Computed values

| Formula | Symmetry | Method | Remark | HSE06 mean altermagnetic band splitting [eV] |
|---|---|---|---|---|
| CsMn2TeF3 | I-4m2 | a test of r2SCAN's magnetic order (no splitting calculated) | not an altermagnet | 0.000 |